Calculated properties

Ca2Al3Ge (space group R-3m), (11-23) surface
functional: r2SCAN
WF: 3.37 eV

orthorhombic CoPd2Se2 (space group Ibam, No. 72), (110) face, top layer a half layer of Pd, then Se
functional: r2SCAN
WF: 4.73 eV

monoclinic Ca4InGe4 (space group C2/c, No. 15), (100) face, top layer In, then Ca
functional: r2SCAN
WF: 4.00 eV

monoclinic V8GaC4 (space group C2/m, No. 12), (201) face
functional: r2SCAN
WF: 4.06 eV

tetragonal SrNiSn3 (space group I4mm, No. 107), (001) face, top layer Sr, then Sn
functional: r2SCAN
WF: 2.50 eV

tetragonal MgY2 (space group P4/mmm, No. 123), (110) face, slab thickness = 7.8 Å
functional: PBEsol
WF: 3.28 eV

Li2Nd3In4 (space group C2/m), (001) surface
functional: r2SCAN
WF: 3.71 eV

orthorhombic YCuSi2 (space group Cmcm, No. 63), (111) face
functional: r2SCAN
WF: 3.82 eV